Calculated properties

| Crystal | Symmetry | Functional | Remark | Energy relative to the Cmcm phase [meV per atom] |
|---|---|---|---|---|
| ZrSi2 | P6/mmm | MACE-MPA-0 (machine-learned potential) | - | 358.6 |
| LaBi$_{2}$ | P4/nmm | SevenNet-l3i5 (machine-learned potential) | doubtful: it relaxed to a cell whose proportions differ from the given one's by over 8% | 75.33 |